DFT results

Compound; Space group; Theory; Remark; Longitudinal acoustic velocity (polycrystalline average) [km/s]; Isotropic aggregate V_S [km/s]; Debye temperature from elastic constants [K]
BiAu4Sr4Sb3; P-43m; GGA-PBEsol; -; 3.077; 1.467; 161.5
Cs2Pb2BrCl5; Cm; GGA-PBEsol; -; 2.521; 1.272; 131.4
GaFe2Ti; P4/mmm; r²SCAN; doubtful: it relaxed to a cell whose proportions differ from the given one's by over 8%; 5.692; 3.325; 464.5
Ga2Al2B2Sb3P3; C2; GGA-PBEsol; -; 5.634; 3.212; 387.8
Ga2AlZn3Hf; C2/m; HSE06; -; 4.659; 2.742; 343.8
GaCoW4S8; F-43m; MACE-MPA-0 (machine-learned potential); -; 5.566; 2.796; 361.0
Y3AlN; Pm-3m; PET-OMat-S (machine-learned potential); -; 6.115; 3.814; 448.2
half-Heusler BiPdSc; -; GGA-PBEsol; -; 4.123; 2.138; 253.9